SnMgAg2S4 [#82], Sn-on-Mg antisite (Sn_Mg) by HSE06 (remark: further charges may be stable) -> ε(+2/+1) − E_v 0.98 eV, E_c − ε(+2/+1) 0.95 eV, ε(+1/0) − E_v 1.14 eV, E_c − ε(+1/0) 0.79 eV
Ca2MgZn4Ga3 [P-4m2] by r2SCAN -> ρλ figure of merit along the worst transport axis 15.1 ×10⁻¹⁶ Ω m²
CuLaP2 [#119] by PET-OMat-S (machine-learned potential) -> formation energy from the elements -0.89 eV/atom
SnSi7 [Amm2], on the lattice of GeSi7 by PBEsol -> DOS within ~0.2 eV of E_F 0.041 states/eV per atom
Pm-3m ScAl3(100)/Fm-3m NaBr(100) contact by r2SCAN+rVV10 with HSE06 band edges (remark: this method failed a lab check: a barrier's change between two metals on one substrate) -> n-type barrier height 0.817 eV, p-type barrier height 4.52 eV
LiBaAlF6 [P21/c], electrons by r2SCAN with spin–orbit coupling -> largest ratio of power factor to scattering time at room temperature 3.1 ×10¹⁰ W/(m K² s), largest ratio of power factor to scattering time at 600 K 8.6 ×10¹⁰ W/(m K² s), largest ratio of power factor to scattering time at 900 K 15 ×10¹⁰ W/(m K² s)
Ga4Mg2Ca3 [#12] by r2SCAN -> spectral extent of optical hyperbolicity 0.00 eV, avg. Im ε_inter for λ from 800 to 2500 nm 30
Fd-3m PrMg2(111)/I41/amd GdVO4(110) by r2SCAN+rVV10 -> minimum atom–atom distance between film and substrate 2.06 Å, interface dipole -1.35 eV
C16H21BrO [P21] by r2SCAN+rVV10 -> zz component of the O electric-field-gradient tensor in its principal axis system 17.7 ×10²¹ V/m², EFG asymmetry (O) 0.65, O quadrupolar coupling magnitude 11.0 MHz, frequency of the uppermost O NQR line 3.07 MHz, zz component of the Br electric-field-gradient tensor in its principal axis system 71.5 ×10²¹ V/m², EFG asymmetry (Br) 0.11
Ge3N4 (germanium nitride) [#164], (0001) face by r2SCAN -> surface energy 0.06 J m-2
CaSc3Ru2 [P4/mmm] by r2SCAN -> electron population outside the atomic regions per formula unit 0.57
V2Al4O9 [#165] by HSE06 -> theoretical band-gap energy 2.63 eV
VScO3 [#148] by r2SCAN+U and HSE06 -> static relative permittivity 17.7
WNaCsBr6 [#163] by r2SCAN+U+rVV10 -> magnetization M 0.22 Bohr magnetons per atom
Al2PdF5 [#123] by SevenNet-l3i5 (machine-learned potential) -> softest optical mode frequency at q = 0 (negative if unstable) -270.6 cm⁻¹
CuZr5Sb3 [#193] by r2SCAN -> phonon cut-off frequency ν_max 265 cm⁻¹, centroid of the phonon DOS 151 cm⁻¹, Debye temperature θ_D from the average phonon frequency 290 K, widest phononic band gap 0 cm⁻¹, zero-point energy 28.1 meV/atom, specific heat capacity at constant volume c_V (T = 298 K) 0.242 J/(g K)